Q: What does r2SCAN + spin-orbit coupling give for PbO2 [Pnma] (remark: The undoped crystal's own electrons and holes change the coefficient by 10 μV/K or more up to 10²¹ per cm³ at 300 K, up to 10²¹ at 600 K and up to 10²¹ at 900 K, and the second set's often at heavier doping and lower temperature too. Those values, of which some even have their sign reversed, hang on the overlap, and on giving electrons and holes the same relaxation time. r2SCAN can close a real gap)?
A: The relaxation-time-normalized electrical conductivity of the undoped crystal parallel to the a axis at room temperature is 3.6 ×10¹⁸ per Ω m s, the relaxation-time-normalized electrical conductivity of the undoped crystal parallel to the a axis at 600 K is 6.6 ×10¹⁸ per Ω m s, the relaxation-time-normalized electrical conductivity of the undoped crystal parallel to the a axis at 900 K is 10 ×10¹⁸ per Ω m s, the intrinsic σ/τ along b at room temperature is 2.7 ×10¹⁸ per Ω m s, the intrinsic σ/τ along b at 600 K is 5.9 ×10¹⁸ per Ω m s and the intrinsic σ/τ along b at 900 K is 10 ×10¹⁸ per Ω m s.

Task: estimate the HSE06 result for TbS2 [P21/c].
Answer: conductivity-to-relaxation-time ratio (undoped, most conductive direction, 600 K) 0.00048 ×10¹⁸ per Ω m s, conductivity-to-relaxation-time ratio (undoped, most conductive direction, 900 K) 0.025 ×10¹⁸ per Ω m s, second-highest principal conductivity over scattering time at 600 K without doping 0.00032 ×10¹⁸ per Ω m s, second-highest principal conductivity over scattering time at 900 K without doping 0.017 ×10¹⁸ per Ω m s, undoped electrical conductivity over relaxation time along the third principal axis at 600 K 0.00011 ×10¹⁸ per Ω m s and undoped electrical conductivity over relaxation time along the third principal axis at 900 K 0.0054 ×10¹⁸ per Ω m s

Task: estimate the r2SCAN + spin-orbit coupling result for AgCd2AlTe4 [I-42m].
Answer: relaxation-time-normalized electrical conductivity of the undoped crystal parallel to the a axis at 900 K 0.0019 ×10¹⁸ per Ω m s and σ_cc/τ at zero doping and T = 900 K 0.0019 ×10¹⁸ per Ω m s

Task: estimate the HSE06 + spin-orbit coupling result for Li2MgSi [P-43m].
Answer: intrinsic σ/τ at room temperature 0.00059 ×10¹⁸ per Ω m s, intrinsic σ/τ at 600 K 0.17 ×10¹⁸ per Ω m s and intrinsic σ/τ at 900 K 1.4 ×10¹⁸ per Ω m s